r2SCAN gives Sr3CaPt2Cu2Al8 (Cm, monoclinic) a unit cell volume of 685.5 Å³, a number of formula units Z of 2 and a volume per atom of 21.42 Å³. r2SCAN+rVV10 predicts that C4H8N2O3 (P2_1/c, monoclinic) has a volume of the conventional unit cell (Z = 4) of 545.4 Å³. r2SCAN+rVV10 predicts that CsLaF4 (P4/mmm) has a volume of the conventional unit cell (Z = 1) of 116.3 Å³. MS-B86bl gives HfTiNiSi2 (Pmc2_1, orthorhombic) a unit cell volume of 146.9 Å³ and a number of atoms in the cell of 10. revPBE gives CuAl2O4 spinel a unit cell volume of 555.0 Å³ and a number of formula units Z of 8. PBE+D3 predicts that orthorhombic RhGe has a volume of the unit cell of 119.3 Å³ and a number of formula units Z of 4. PBE predicts that LuIrBeSi2 (I-4m2, tetragonal) has a volume of the conventional unit cell (10 atoms) of 151.2 Å³. BLYP gives B20 RuGe (P2_13, cubic) a cell volume of 126.9 Å³ and a number of atoms in the cell of 8.